According to HSE06, Sc5Hf3O8 (space group R-3m, no. 166) has a volume of the conventional unit cell (hexagonal axes) of 545.6 Å³, a number of atoms in the cell of 48 and a volume per atom of 11.37 Å³.
At the PBEsol level, ZrSi7C8 (space group P3m1, no. 156) shows a volume of the unit cell of 176.5 Å³ and a number of atoms in the cell of 16.
At the r2SCAN level, Ba4PbBi3O12 (space group P2/m) shows a unit cell volume (20 atoms) of 327.6 Å³.
According to r2SCAN, BaAg2Zn (space group R-3m) has a cell volume (hexagonal axes) of 316.3 Å³ and a number of atoms in the cell of 12.
At the PET-OMAD-S (machine-learned potential) level, SrP (space group C2/m, no. 12) shows a unit-cell volume of 475.0 Å³, a number of formula units Z of 8 and a volume per atom of 29.69 Å³.
According to r2SCAN, PdAu2Zn6 (space group C2/m, no. 12) has a unit cell volume of 264.5 Å³, a number of atoms in the cell of 18 and a volume per atom of 14.70 Å³.
At the MACE-MPA-0 (machine-learned potential) level, AlW3 (space group Immm, no. 71) shows a unit-cell volume (Z = 2) of 125.4 Å³ and a volume per atom of 15.68 Å³.
According to r2SCAN+U, Zn3Ni2Mn4O12 (space group C2/c, no. 15) has a unit cell volume (Z = 4) of 869.4 Å³.
At the MACE-MPA-0 (machine-learned potential) level, Au2In (space group Fd-3m, no. 227) shows a volume of the conventional unit cell of 503.3 Å³, a number of atoms in the cell of 24 and a volume per atom of 20.97 Å³.
According to PET-OMAD-S (machine-learned potential), zinc-blende SiGe (space group F-43m) has a cell volume V of 169.6 Å³, a number of formula units Z of 4 and a volume per atom of 21.20 Å³.
According to r2SCAN, Ag3CuF6 (space group P4/mnc) has a unit cell volume of 268.6 Å³, a number of formula units Z of 2 and a volume per atom of 13.43 Å³.
At the r2SCAN+U level, Co2FeSb3O12 (space group I4_1md, no. 109) shows a cell volume V (72 atoms) of 784.8 Å³.
According to r2SCAN+D4, C12H13BNF (space group P1, no. 1) has a unit-cell volume of 266.0 Å³ and a number of atoms in the cell of 28.
According to r2SCAN, Ti2TaWSi4 (space group Pmm2, no. 25) has a volume of the conventional unit cell of 119.5 Å³ and a number of atoms in the cell of 8.
At the PBEsol level, HfTi3Si4 (space group P21/m) shows a unit cell volume of 241.4 Å³ and a number of formula units Z of 2.
According to r2SCANh, InBiO4 (space group Cmcm, no. 63) has a unit cell volume (24 atoms) of 362.3 Å³.
At the optPBE-vdW level, Al3Rh3NiPd2Zn3 (space group Imm2) shows a unit cell volume (24 atoms) of 330.3 Å³.
At the PBEsol level, WTiRu6 (space group P-6m2) shows a conventional cell volume (8 atoms) of 110.7 Å³.
At the B3LYP level, CsSbS2 (space group P2_1/c, no. 14) (remark: it relaxed far from the starting structure) shows a unit cell volume (16 atoms) of 662.4 Å³.
At the r2SCAN+rVV10 level, MoO2F (space group P4/mmm, no. 123) shows a unit-cell volume of 57.12 Å³ and a number of formula units Z of 1.
At the SOGGA level, MgMnP (space group P4/nmm, no. 129) shows a cell volume of 83.74 Å³, a number of formula units Z of 2 and a volume per atom of 13.96 Å³.
According to r2SCAN, beta-Sm(BH4)3 has a volume of the unit cell of 1418 Å³, a number of atoms in the cell of 128 and a volume per atom of 11.08 Å³.
According to r2SCAN, CrTe (chromium monotelluride) (space group P6_3/mmc, no. 194) has a unit-cell volume (8 atoms) of 189.1 Å³.
At the r2SCAN level, Ni2HfGe2 (space group I4/mmm, no. 139) shows a volume of the conventional unit cell (10 atoms) of 144.4 Å³ and a volume per atom of 14.44 Å³.
According to r2SCAN, Ca2TaN3 (space group C2/m, no. 12) has a conventional cell volume of 308.3 Å³ and a number of formula units Z of 4.
At the r2SCAN level, Sc3MgPt2 (space group Pmc21) shows a unit cell volume of 240.2 Å³, a number of formula units Z of 2 and a volume per atom of 20.02 Å³.
At the HSE06 level, Hg7InS6Cl5 (space group P-1, no. 2) shows a volume of the unit cell of 1043 Å³ and a number of formula units Z of 2.
According to r2SCAN, Ni2Te (space group R3m, no. 160) has a unit cell volume (hexagonal axes, 27 atoms) of 455.2 Å³.
According to PET-OMat-S (machine-learned potential), NiAs-type magnesium sulfide has a cell volume of 71.85 Å³, a number of atoms in the cell of 4 and a volume per atom of 17.96 Å³.
According to PBE, InPbSi (space group P63/mmc) has a conventional cell volume of 151.4 Å³, a number of formula units Z of 2 and a volume per atom of 25.24 Å³.
At the r2SCAN level, CsIrGe (space group I4/mmm, no. 139) shows a volume of the unit cell (12 atoms) of 451.3 Å³.
According to PBEsol+SOC, Sc8AsP3Sb4 (space group I4/mmm, no. 139) has a unit cell volume of 690.3 Å³ and a number of atoms in the cell of 32.